Computed values

PET-OMat-S+D3(BJ) (machine-learned potential) run on trigonal Cd5MgSe4Te2 (#157) (remark: without LO-TO splitting) finished: highest Γ-point phonon frequency = 269 1/cm
PET-OMat-S (machine-learned potential) run on monoclinic ReMoTiSe6 (#8) (remark: doubtful: it includes the strain energy of another functional's geometry) finished: ΔH_f = -0.7 eV/atom
r2SCAN run on orthorhombic MoVB2 (#26) finished: V 3d partial density of states at the Fermi level per eV per V atom = 1.04, Mo 4d partial density of states at the Fermi level per eV per Mo atom = 0.65, B 2p partial density of states at the Fermi level per eV per B atom = 0.087
HSE06 + SOC run on AgGeSbO5 (C2/c), holes (remark: The holes are so heavy that they may hop rather than move in bands, which the calculation assumes) finished: S at carrier concentration 1e+18 cm⁻³ and T = 300 K = 729 μV K⁻¹, S at carrier concentration 1e+19 cm⁻³ and T = 300 K = 531 μV K⁻¹, S at carrier concentration 1e+20 cm⁻³ and T = 300 K = 336 μV K⁻¹, S at carrier concentration 1e+21 cm⁻³ and T = 300 K = 163 μV K⁻¹
r2SCAN run on Sc3RhCo2 (I4/mmm), I4/mmm order with 56% unlike pairs (remark: doubtful: it includes the strain energy of another functional's geometry) finished: ΔE relative to the P4/mmm configuration = -32.73 meV atom⁻¹
r2SCAN+rVV10 run on a-Bi15Ga10.1Ti6Te6.4O62.5 (remark: a learned potential made the glass) finished: mass density ρ_m = 6.582 g/cm³, Young modulus = 62.758 GPa, average cation coordination number = 5.018, average bond length = 2.105 Å, E_form = -1.818 eV/atom
r2SCAN+rVV10 run on monoclinic Ac2LaCs3S6 (#12) finished: effective mass of holes at 9° to the a-axis = 1.7 m₀, hole mass along the b-axis = 1.8 m₀, m* of holes at 9° from the normal to (001) = 2.3 m₀
MACE-MPA-0 (machine-learned potential) run on monoclinic BiLuH2O2S2 (#6) (remark: without LO-TO splitting) finished: highest Γ-point phonon frequency = 3669 1/cm
HSE06 run on Cs2K2PdPtC4 (P41212) finished: calculated minimum direct band gap = 2.14 eV
r2SCAN run on trigonal Ti2CN (#156), neutral missing nitrogen atom (site 3 of 3), vs. pure elements, 48 atoms/cell finished: E_f = 3.1 eV
PBEsol run on trigonal ordered Sc0.5Ga0.5N (#156) (remark: doubtful) finished: refractive index difference n_e − n_o = -0.038
r2SCAN run on monoclinic V2CrNa2Se6 (#12) finished: magnetic moment per atom = 0.5 μ_B/atom